DFT results

- PbHfS3 (R3c): DFT (PBEsol) relative energy E_rel (reference: Pm-3m structure) -190.1 meV/atom